{"formula": "ordered Ga0.75Al0.25Se", "sg": "P63mc", "case": "evaluated at temperature T = 300 K", "xc": "r²SCAN+rVV10", "intragranular κ_lat along the a axis (grain size 100 nm) [W m-1 K-1]": 12, "lattice contribution to the thermal conductivity along b within one grain of size 100 nm [W m-1 K-1]": 12, "lattice contribution to the thermal conductivity along c within one grain of size 100 nm [W m-1 K-1]": 0.38}
{"formula": "CaBiSe2F", "sg": "P4/nmm", "case": "evaluated at temperature T = 300 K", "xc": "r²SCAN+rVV10", "intragranular κ_lat along the a axis (grain size 100 nm) [W m-1 K-1]": 3.0, "lattice contribution to the thermal conductivity along b within one grain of size 100 nm [W m-1 K-1]": 3.0, "lattice contribution to the thermal conductivity along c within one grain of size 100 nm [W m-1 K-1]": 0.54}
{"formula": "HgZn2Te3", "sg": "Cc", "case": "evaluated at temperature T = 300 K", "xc": "r²SCAN+rVV10", "intragranular κ_lat along the a axis (grain size 100 nm) [W m-1 K-1]": 0.99, "lattice contribution to the thermal conductivity along b within one grain of size 100 nm [W m-1 K-1]": 0.83, "lattice contribution to the thermal conductivity along c within one grain of size 100 nm [W m-1 K-1]": 1.1}
{"formula": "La2CoCrO6", "sg": "P21/c", "case": "at 300 K", "xc": "r²SCAN+U", "intragranular κ_lat along the a axis (grain size 100 nm) [W m-1 K-1]": 3.8, "lattice contribution to the thermal conductivity along b within one grain of size 100 nm [W m-1 K-1]": 3.9, "lattice contribution to the thermal conductivity along c within one grain of size 100 nm [W m-1 K-1]": 3.4}